Simulation summary

## triclinic C5H3IN2O2 [No. 1], at 4 GPa
r2SCAN+D3(BJ) results
volume: 10.5 Å³ per atom

## monoclinic V2WS6 [No. 12]
r2SCAN results
mean field temperature: 353 K
magnon bandwidth: 314 meV
fastest magnon speed: 86 km/s

## monoclinic Ba2Mg3H10 [No. 12]
r2SCAN shifted to the HSE06 gap results
refractive index at long wavelengths: 1.96
electronic permittivity: 3.85
refractive index at 589 nm: 2.03
birefringence at long wavelengths: 0.015
birefringence at 589 nm: 0.018
Abbe number: 20

## monoclinic Cd2SiF8 [No. 12]
r2SCAN with spin–orbit coupling results
valence spin splitting: 0.00 meV
valence spin splitting coefficient α: 0.00 eV Å
conduction spin splitting: 0.00 meV
conduction spin splitting coefficient α: 0.00 eV Å

## thortveitite-type Zn2P2O7, substitutional Cu impurity at the Zn site, under the most favorable growth conditions for the defect
r2SCAN with HSE06 band edges results
formation energy with Fermi level at valence band top (charge -1): 3.88 eV

## tetragonal NbN [No. 109]
r2SCAN results
largest shear thickness coupling k2: 1.5 %
largest clamped film e31f: 1.07 C/m²
largest harvesting figure: 5.9 GPa

## hexagonal SrMg3Zn3 [No. 176]
r2SCAN results
permittivity at 633 nm (ε1): -20
permittivity at 633 nm (ε2): 20

## tetragonal NbPd3Pt4 [No. 139]
r2SCAN results
remark: metallic, and in good metals electrons carry most of the heat
bulk over shear modulus: 2.70
longitudinal sound speed: 4.62 km/s
transverse sound speed: 2.30 km/s
mean sound speed: 2.58 km/s
Debye temperature: 309 K
minimum lattice thermal conductivity: 0.83 W/(m K)